Simulation summary

Calculations on tetragonal BeCN$_{2}$ (I-42d) with DFT (r2SCAN) yield a Fröhlich polaron constant α of conduction electrons of 1.51, an electron-polaron binding energy E$_{b}$ of 171 meV, an effective mass of the electron polaron of 1.2 m_e, a Fröhlich α (holes) of 2.41, an E$_{bind}$ of the hole polaron of 271 meV and an effective mass of the hole polaron of 3.4 m_e.
With r2SCAN+rVV10 and r2SCAN, we obtain for Ba2NBr (R-3m) a Fröhlich polaron constant α of conduction electrons of 2.52, an electron-polaron binding energy E$_{b}$ of 94 meV, an effective mass of the electron polaron of 0.98 m_e, a Fröhlich α (holes) of 4.54, an E$_{bind}$ of the hole polaron of 175 meV and a mean LO phonon frequency ω$_{LO}$ of 36 meV.
With r2SCAN+rVV10 and r2SCAN, we obtain for monoclinic CdSbP (C2) a Fröhlich polaron constant α of conduction electrons of 0.295, an electron-polaron binding energy E$_{b}$ of 4.4 meV, an effective mass of the electron polaron of 0.24 m_e, a Fröhlich α (holes) of 0.334, an E$_{bind}$ of the hole polaron of 5.0 meV and an effective mass of the hole polaron of 0.18 m_e.
Calculations on rhombohedral ordered MgSe$_{0.5}$S$_{0.5}$ (R-3m) with DFT (r2SCAN) yield a Fröhlich polaron constant α of conduction electrons of 1.27, an electron-polaron binding energy E$_{b}$ of 57 meV, an effective mass of the electron polaron of 0.42 m_e, a Fröhlich α (holes) of 2.08, an E$_{bind}$ of the hole polaron of 95 meV and an effective mass of the hole polaron of 1.3 m_e.